MgZr2Ga in P4/mmm, #123 by DFT-PBEsol -> unit-cell volume (4 atoms) 77.44 Å³
Au2CuSn3 in P63/mmc by DFT (r2SCAN) -> unit-cell volume 257.7 Å³, number of formula units Z 2, volume per atom 21.47 Å³
InGa4Al2N7 in R3m by DFT-PBEsol -> unit-cell volume (hexagonal axes, 42 atoms) 489.8 Å³
HfTaGe in P4/nmm, #129 by r2SCAN+SOC -> unit-cell volume 109.1 Å³, number of atoms in the cell 6